trigonal Pb2Hg2SSe3 (P3m1, No. 156) | PBEsol | volume of the unit cell (8 atoms) 258.2 Å³
monoclinic Be4SrO5 (C2, No. 5) | r2SCAN | unit cell volume 1156 Å³ | number of atoms in the cell 120
stishovite (silica) | LDA | unit-cell volume 46.62 Å³ | number of formula units Z 2
rhombohedral lead hafnate (R3c, No. 161) | PBEsol | volume of the conventional unit cell (hexagonal axes, Z = 6) 415.5 Å³
tetragonal Cu2SrO2 (I4_1/amd, No. 141) | r2SCAN | unit-cell volume (20 atoms) 293.0 Å³
CaCoO2 (P4/mmm) | PET-OMat-S (machine-learned potential) | cell volume 49.37 Å³ | number of atoms in the cell 4 | volume per atom 12.34 Å³
ZrCuPS (P3m1) | r2SCAN | unit cell volume 72.56 Å³ | number of atoms in the cell 4
ScCdAsSe (P3m1) | r2SCAN | cell volume (Z = 1) 97.16 Å³
Lu2Pd2Sn (P4/mbm) | PET-OMat-S (machine-learned potential) | cell volume V 210.9 Å³ | number of formula units Z 2
tetragonal In4Au4NiTm2 (P4/mmm, No. 123) | PBE | volume of the unit cell 241.6 Å³ | number of atoms in the cell 11
A15 IrNb3 | PBEsol | unit cell volume (Z = 2) 133.5 Å³
orthorhombic ZnAu2Mg (Immm, No. 71) | r2SCAN | volume of the unit cell 131.5 Å³ | number of atoms in the cell 8